{"compound": "amorphous Si₀.₆₈N₀.₂₄O₀.₀₈ (ρ = 2.502 g/cm³)", "method": "r2SCAN+rVV10", "remark": "a learned potential made the glass; this method failed its lab check; its conductivities tend to be low", "100 K thermal conductivity by the Allen-Feldman (AF) method [W/mK]": 0.423, "150 K thermal conductivity by the Allen-Feldman (AF) method [W/mK]": 0.591, "200 K thermal conductivity by the Allen-Feldman (AF) method [W/mK]": 0.695, "250 K thermal conductivity by the Allen-Feldman (AF) method [W/mK]": 0.761, "400 K thermal conductivity by the Allen-Feldman (AF) method [W/mK]": 0.855, "500 K thermal conductivity by the Allen-Feldman (AF) method [W/mK]": 0.883}
{"compound": "Ca₂PaPuO₈", "space_group": "Cmmm", "method": "r²SCAN", "E_form [eV per atom]": -3.2}
{"compound": "MnCo₂", "space_group": "P3̄m1", "method": "r²SCAN", "reflectance at a wavelength of 450 nm [%]": 53, "reflectance at a wavelength of 550 nm [%]": 55, "reflectance at a wavelength of 633 nm [%]": 57, "reflectance at a wavelength of 650 nm [%]": 58}
{"compound": "LaRu₂IrB₂", "space_group": "Cmmm", "method": "r²SCAN", "highest B NQR frequency [MHz]": 0.076}
{"compound": "RhCuIn2", "space_group": "P4/mmm", "method": "r²SCAN", "interband imaginary permittivity ε″ at 0.5 eV": 32, "interband imaginary permittivity ε″ at 0.75 eV": 27, "interband imaginary permittivity ε″ at 1 eV": 22, "interband imaginary permittivity ε″ at 1.25 eV": 9.5, "interband imaginary permittivity ε″ at 1.5 eV": 6.2, "interband imaginary permittivity ε″ at 2 eV": 9.4}
{"compound": "hexagonal BN", "system": "Al–C defect pair (Al_{B}–C_{N})", "method": "HSE06", "remark": "shallow levels aren't counted", "most positive stable charge state [e]": 1, "lowest stable charge state [e]": -1}
{"compound": "galena (PbS)", "system": "S 2p photoelectron line, reference: 2H-TaS2, in space group 194", "method": "r²SCAN", "binding energy EB (E_VBM = 0) [eV]": 160.84, "XPS chemical shift [eV]": 0.03, "initial-state CLS [eV]": 0.06, "final-state contribution to the core-level shift [eV]": -0.03}
{"compound": "Y₂FeO₅", "space_group": "Pnma", "system": "for T = 300 K", "method": "r2SCAN+U", "median group velocity of heat-carrying phonons along the direction of highest thermal conductivity [km s⁻¹]": 2.9, "median phonon lifetime (heat-carrying modes, κ_max direction) [ps]": 10}
{"compound": "thortveitite-type Lu₂Si₂O₇", "method": "r²SCAN", "lutetium electric field gradient (Vzz) [×10²¹ V/m²]": 20.4, "asymmetry parameter of the electric field gradient at Lu": 0.58, "modulus of the lutetium nuclear quadrupole coupling e²Qq/h [MHz]": 1718, "highest Lu NQR frequency [MHz]": 355, "silicon electric field gradient (Vzz) [×10²¹ V/m²]": 2.05, "asymmetry parameter of the electric field gradient at Si": 0.38}
{"compound": "CrMn₃", "space_group": "Pm3̄m", "method": "RPA@PBEsol", "remark": "doubtful: it includes the strain energy of another functional's geometry", "E_form [eV per atom]": 0.1}
{"compound": "La₅RhZn₂", "space_group": "Pbam", "method": "r²SCAN", "La 5d orbital occupancy per atom": 2.4, "La 5d-band center vs. EF (occupied states) [eV]": -1.39, "La 4f orbital occupancy per atom": 0.2, "La 4f-band center vs. EF (occupied states) [eV]": -1.35, "Rh 4d orbital occupancy per atom": 8.2, "Rh 4d-band center vs. EF (occupied states) [eV]": -2.90}
{"compound": "Ba₂La₂CuAgO₈", "space_group": "Amm2", "method": "MACE-MPA-0 (machine-learned potential)", "cell volume per atom [Å3/atom]": 15}